Simulation summary

1. NaTlAg₂Cl₆ (space group R3, #146): r2SCAN+rVV10 hole effective mass in the ab plane 3.1 m_0, c-axis hole effective mass 2.4 m_0
2. GeS (space group Imm2): r2SCAN+rVV10 mean Bader effective charge QB of Ge 0.86 e, mean Bader effective charge QB of S -0.86 e
3. Sc₂AuGe (space group P2₁/m, #11): r2SCAN scandium 3d density of states at the Fermi energy per eV per scandium atom 1.04, gold 5d density of states at the Fermi energy per eV per gold atom 0.068, germanium 4s density of states at the Fermi energy per eV per germanium atom 0.013, germanium 4p density of states at the Fermi energy per eV per germanium atom 0.13
4. Li₂BiAsS₄ (space group P2₁, #4): r2SCAN+D4 average volume per atom 21.5 Å³/atom
5. Sr₃AsClBr₂ (space group P4/mmm, #123): LDA bulk elastic modulus 39 GPa
6. TlSbF₆ (space group C2/m, #12), (100) slab, 11.4 Å thin film: HSE12s calculated energy band gap 5.27 eV
7. RhPtNi₂Ge₂ (space group P4mm, #99): PET-OMat-S (machine-learned potential) average volume per atom 13.6 Å³/atom
8. Y₂Pt₄CuSi₃ (space group P-4m2, #115): r2SCAN bulk elastic modulus 162 GPa
9. Sc2NiAu (space group P4/mmm): r2SCAN average volume of scandium atoms by Bader partitioning 11.0 Å3, average volume of nickel atoms by Bader partitioning 21.4 Å3, average volume of gold atoms by Bader partitioning 26.6 Å3
10. Cu₁₂Al₁₃SiO₂₇F (space group Pm, #6): r2SCAN+U+rVV10 ρ 4.98 g/cm^3, ΔE vs. competing phases 46 meV atom⁻¹
11. Ba₈SbP₃Br₄ (space group R-3m, #166): r2SCAN+rVV10 minimum Ba–P interatomic distance 3.20 angstrom, minimum Ba–Sb interatomic distance 3.32 angstrom, minimum Ba–Br interatomic distance 3.42 angstrom
12. B3 AlP, O dopant on a P site, under the most favorable growth conditions for the defect: r2SCAN with HSE06 band edges formation energy at the VBM for charge state 0 2.80 eV, formation energy at the VBM for charge state -1 4.94 eV
13. cubic Co₂MnGa(100) deposited on cubic MgS(100): r2SCAN+rVV10 (remark: this method failed a lab check: work of separation) work of separation W_sep 1.39 J m-2
14. PuGe3 (space group Pm-3m): PBEsol room-temperature resistivity 61.0 μΩ cm
15. Y₂Ni₃IrGa₄ (space group P-4m2, #115): r2SCAN formation energy from the elements -0.67 eV atom⁻¹
16. Bi₂MgMnS₄Br₂ (space group C2/m, #12): r2SCAN size of the Mg NMR quadrupolar coupling CQ 1.98 MHz, highest NQR transition frequency for Mg 0.537 MHz, electric field gradient Vzz at Mn -3.51 ×10²¹ V/m², asymmetry parameter η of the Mn EFG tensor 0.29, size of the Mn NMR quadrupolar coupling CQ 28.0 MHz, highest NQR transition frequency for Mn 8.27 MHz
17. BiSb (space group Pmma, #51): r2SCAN+rVV10 size of the Sb NMR quadrupolar coupling CQ 99.2 MHz, highest NQR transition frequency for Sb 29.2 MHz
18. CaSb (space group P-62m, #189): r2SCAN+rVV10 imaginary part of the interband dielectric function at 3 eV 5.1, imaginary part of the interband dielectric function at 5 eV 10
19. NaPrO₂ (space group I4₁/amd, #141): r2SCAN vib. free energy (50 K) 46 meV atom⁻¹, vib. free energy (100 K) 44 meV atom⁻¹, vib. free energy (200 K) 31 meV atom⁻¹, vib. free energy (298 K) 9 meV atom⁻¹, vib. free energy (600 K) -100 meV atom⁻¹, vib. free energy (1000 K) -301 meV atom⁻¹
20. InGa3 (space group I4/mmm), (100) surface, 6.1 Å film: HSE06 calculated energy band gap 0.00 eV
21. TeSeO (space group P2₁/m, #11): r2SCAN+rVV10 shifted to the HSE06 gap zero-frequency electronic refractive index 3.14, electronic dielectric constant 9.88, n(589 nm) 3.71, long-wavelength refractive-index anisotropy 1.127, Δn at 589 nm 1.548, photon energy at which the direct absorption coefficient reaches 1 μm⁻¹ 2.18 eV
22. a-Si-La-Ti-O (cation ratio Si:La:Ti = 56:36:8): r2SCAN+rVV10 (remark: a learned potential made the glass; this method failed its lab check; its conductivities tend to be low) κAF at 100 K 0.361 W/m-K, κAF at 150 K 0.473 W/m-K, κAF at 200 K 0.549 W/m-K, κAF at 250 K 0.603 W/m-K, κAF at 400 K 0.698 W/m-K, κAF at 500 K 0.732 W/m-K
23. SnTl₂Se₂O₈ (space group R-3m, #166): LDA direction-averaged hole mass mh (harmonic mean) 2.400 m_0
24. Pd₄Ag (space group Immm, #71): r2SCAN reflectivity (450 nm) 62 %, reflectivity (550 nm) 65 %, reflectivity (633 nm) 68 %, reflectivity (650 nm) 69 %